GaAl2As3 (Imm2, No. 44) by PBE => unit cell volume 284.4 Å³, number of formula units Z 2
SbTaS4 (P3m1, No. 156) by PBE+D3(BJ) => unit cell volume 125.1 Å³, number of atoms in the cell 6
diaspore (HAlO2) (Pnma, No. 62) by PBEsol => unit cell volume 116.8 Å³, number of atoms in the cell 16
KLaSn2O6 (Imm2, No. 44) by MACE-MPA-0 (machine-learned potential) => unit cell volume (20 atoms) 274.1 Å³
Pt7Sn (Fm-3m, No. 225) by PET-MAD-S 1.6 (machine-learned potential) => unit cell volume (32 atoms) 506.8 Å³, volume per atom 15.84 Å³
SrSnWO6 (P312, No. 149) by vdW-DF2 => unit cell volume (Z = 1) 139.4 Å³
KCuHfTeSe2 (C2/m, No. 12) by r2SCAN => unit cell volume 637.9 Å³, number of formula units Z 4
GaAlNBi (Pmm2, No. 25) by PBEsol => unit cell volume (Z = 1) 77.64 Å³
CrB-type LaGa (Cmcm, No. 63) by PBEsol => unit cell volume 212.1 Å³, number of formula units Z 4
RbK2CrF6 (P21/c) by r2SCAN+U => unit cell volume (Z = 2) 342.4 Å³
Sc4SbTe3 (P63/mmc) by r2SCAN+D4 => unit cell volume (Z = 2) 405.8 Å³
CsKSnS3 (C2/m, No. 12) by r2SCAN+rVV10 => unit cell volume (24 atoms) 778.1 Å³, volume per atom 32.42 Å³
Th7Rh3 (P63mc, No. 186) by BEEF-vdW => unit cell volume (Z = 2) 556.6 Å³
Zn2SiSe4 (Fd-3m, No. 227) by r2SCAN => unit cell volume 1180 Å³, number of formula units Z 8
Cr3Si (Pm-3n, No. 223) by revPBE => unit cell volume (8 atoms) 93.20 Å³
MgCd2Sb2 (P42/nmc, No. 137) by r2SCAN+rVV10 => unit cell volume 1190 Å³, number of atoms in the cell 40
KPbPS4 (P21/m) by r2SCAN+rVV10 => unit cell volume (Z = 2) 353.5 Å³, volume per atom 25.25 Å³
Ti2NiBe (Pmmn, No. 59) by r2SCAN => unit cell volume (Z = 2) 105.0 Å³, volume per atom 13.12 Å³
3C-SiC (F-43m, No. 216) by PBEsol => unit cell volume 82.70 Å³, number of formula units Z 4
InGa3TlSb5 (R3m, No. 160) by PBEsol => unit cell volume (hexagonal axes) 939.7 Å³, number of formula units Z 3
Cu2NiSnO4 (P2/m, No. 10) by r2SCAN => unit cell volume (Z = 1) 96.96 Å³
YPb3 (Pm-3m, No. 221) by r2SCAN => unit cell volume (4 atoms) 114.8 Å³
La2NiGe3 (Pmm2, No. 25) by r2SCAN => unit cell volume 133.7 Å³, number of formula units Z 1
Sr2HFBr2 (P-4m2, No. 115) by r2SCAN => unit cell volume 131.1 Å³, number of atoms in the cell 6, volume per atom 21.85 Å³
Ta2Ru5As (Pbam, No. 55) by PBEsol => unit cell volume (16 atoms) 229.6 Å³
Lu3ZrP4 (Pm-3m, No. 221) by PBEsol => unit cell volume 155.6 Å³, number of formula units Z 1
HfCd (P4/nmm, No. 129) by HSE06 => unit cell volume 86.92 Å³, number of atoms in the cell 4
YCu3S3 (R-3) by r2SCAN => unit cell volume (hexagonal axes) 733.7 Å³, number of formula units Z 6
La2RuFeSi4 (Amm2, No. 38) by N12 => unit cell volume (16 atoms) 282.7 Å³
ordered YSb0.5As0.5 (P4/mmm, No. 123) by r2SCAN => unit cell volume (4 atoms) 109.5 Å³, volume per atom 27.38 Å³
FrFe2Cl7 (P-1, No. 2) by r2SCAN+U => unit cell volume 595.4 Å³, number of atoms in the cell 20, volume per atom 29.77 Å³
NbCo (P21/m, No. 11) by PBEsol => unit cell volume (Z = 2) 55.72 Å³